Calculated properties

r²SCAN run on Ti8C5 (space group R-3m, #166) finished: phonon cutoff energy = 87 meV
r²SCAN run on Sc5Ge3S (space group P63/mcm, #193) finished: phonon cutoff energy = 51 meV
r²SCAN run on BaPd4B (space group Pnma, #62) finished: phonon cutoff energy = 70 meV